Computed values

intermetallic SrCdInGa$_2$ (No. 119) was studied in r²SCAN, where its energy above the convex hull equals 0.0 meV atom⁻¹, its atomisation energy per atom equals 2.63 eV per atom, its electronic density of states at the Fermi level N(E$_F$) equals 0.23 per eV per atom, its bare Sommerfeld coefficient equals 2.70 mJ/(mol K²) and its density equals 6.35 g/cm3.
Hf$_2$TiAuC (hafnium titanium gold carbide) (No. 123) was studied in r²SCAN, where its energy above the convex hull equals 64 meV atom⁻¹, its atomisation energy per atom equals 6.38 eV per atom, its electronic density of states at the Fermi level N(E$_F$) equals 0.36 per eV per atom, its bare Sommerfeld coefficient equals 4.30 mJ/(mol K²), its density equals 12.36 g/cm3 and its formation energy with SOC equals -0.710 eV per atom.
Within r2SCAN+rVV10, BaAsN (No. 12) is found to have an energy above the convex hull of 87 meV atom⁻¹, an atomisation energy per atom of 4.18 eV per atom, an electronic density of states at the Fermi level N(E$_F$) of 0.49 per eV per atom, a bare Sommerfeld coefficient of 3.45 mJ/(mol K²) and a density of 4.57 g/cm3.
Within r²SCAN, intermetallic Mg$_2$IrZn (No. 63) is found to have an energy above the convex hull of 0.0 meV atom⁻¹, an atomisation energy per atom of 3.41 eV per atom, an electronic density of states at the Fermi level N(E$_F$) of 0.32 per eV per atom, a bare Sommerfeld coefficient of 3.04 mJ/(mol K²), a density of 7.69 g/cm3 and a formation energy with SOC of -0.395 eV per atom.
Within r²SCAN, Sc3Ni2RuGa3 (P-62m) is found to have an energy above the convex hull of 27 meV atom⁻¹, an atomisation energy per atom of 4.67 eV per atom, an electronic density of states at the Fermi level N(E$_F$) of 0.58 per eV per atom, a bare Sommerfeld coefficient of 12.42 mJ/(mol K²) and a density of 6.60 g/cm3.
Within r²SCAN, Nb4Ga2CN (P-3m1) is found to have an energy above the convex hull of 58 meV atom⁻¹, an atomisation energy per atom of 6.16 eV per atom, an electronic density of states at the Fermi level N(E$_F$) of 0.33 per eV per atom, a bare Sommerfeld coefficient of 6.16 mJ/(mol K²) and a density of 7.89 g/cm3.
Within r²SCAN, intermetallic YMg$_{14}$Cu (No. 38) is found to have an energy above the convex hull of 63 meV atom⁻¹, an atomisation energy per atom of 1.98 eV per atom, an electronic density of states at the Fermi level N(E$_F$) of 0.42 per eV per atom, a bare Sommerfeld coefficient of 15.7 mJ/(mol K²) and a density of 2.28 g/cm3.
La$_4$AsS$_3$ (No. 221) was studied in r2SCAN+rVV10, where its energy above the convex hull equals 2 meV atom⁻¹, its atomisation energy per atom equals 5.97 eV per atom, its electronic density of states at the Fermi level N(E$_F$) equals 0.46 per eV per atom, its bare Sommerfeld coefficient equals 8.72 mJ/(mol K²) and its density equals 5.73 g/cm3.
Within r2SCAN+rVV10, CuPdS6 (P-1) is found to have an energy above the convex hull of 83 meV atom⁻¹, an atomisation energy per atom of 3.51 eV per atom, an electronic density of states at the Fermi level N(E$_F$) of 0.24 per eV per atom, a bare Sommerfeld coefficient of 4.48 mJ/(mol K²) and a density of 3.86 g/cm3.
Within r2SCAN+rVV10, La$_2$SiP (No. 63) is found to have an energy above the convex hull of 14 meV atom⁻¹, an atomisation energy per atom of 5.51 eV per atom, an electronic density of states at the Fermi level N(E$_F$) of 0.42 per eV per atom, a bare Sommerfeld coefficient of 4.00 mJ/(mol K²) and a density of 5.16 g/cm3.
intermetallic Ir$_5$Pt$_4$ (No. 139) was studied in r²SCAN, where its energy above the convex hull equals 82 meV atom⁻¹, its atomisation energy per atom equals 6.40 eV per atom, its electronic density of states at the Fermi level N(E$_F$) equals 1.28 per eV per atom, its bare Sommerfeld coefficient equals 27.27 mJ/(mol K²), its density equals 21.86 g/cm3 and its formation energy with SOC equals 0.085 eV per atom.
Within r²SCAN, PrNi$_2$B$_2$C (No. 139) is found to have an energy above the convex hull of 0.0 meV atom⁻¹, an electronic density of states at the Fermi level N(E$_F$) of 0.35 per eV per atom, a bare Sommerfeld coefficient of 4.98 mJ/(mol K²) and a density of 7.08 g/cm3.